Computed values

Calculations on BiCsSe₂ in R3̄m, no. 166 with HSE06 yield a unit cell volume (hexagonal axes, Z = 3) of 409.3 Å³.
Calculations on NiAgCu₂ in R3m, no. 160 with EAM (force field) yield a unit cell volume (hexagonal axes, Z = 3) of 160.1 Å³.
Calculations on Zn₂Ge₂PAs₃ in Fmm2, no. 42 with PBEsol yield a unit cell volume of 695.2 Å³ and a number of formula units Z of 4.
Calculations on Al₃GaBP₅ in Cm, no. 8 with r2SCAN yield a unit cell volume (Z = 2) of 370.0 Å³.
Calculations on ScSbTe in P4/nmm, no. 129 with r2SCAN yield a unit cell volume of 153.6 Å³ and a number of formula units Z of 2.
Calculations on La₃Co₂Ni₄ in C2/m, no. 12 with r2SCAN+rVV10 yield a unit cell volume (Z = 2) of 334.9 Å³.
Calculations on TaNb₂AsO₁₀ in Pm, no. 6 with vdW-DF-C09 yield a unit cell volume (14 atoms) of 188.8 Å³ and a volume per atom of 13.48 Å³.
Calculations on WReS2Se2 in R3m with PBE+D3(BJ) yield a unit cell volume (hexagonal axes) of 332.1 Å³, a number of formula units Z of 3 and a volume per atom of 18.45 Å³.
With SOGGA, we obtain for RuWPtAl in F4̄3m, no. 216 a unit cell volume (16 atoms) of 231.5 Å³ and a volume per atom of 14.47 Å³.
With rVV10, we obtain for tin disulfide in I4/mmm, no. 139 a unit cell volume (12 atoms) of 260.6 Å³.
With r2SCAN+D3(BJ), we obtain for CsK₂AgO₂ in I4/mmm, no. 139 a unit cell volume of 279.8 Å³, a number of atoms in the cell of 12 and a volume per atom of 23.32 Å³.
With SCAN0, we obtain for KLiZrF₆ in P312, no. 149 a unit cell volume of 140.2 Å³ and a number of formula units Z of 1.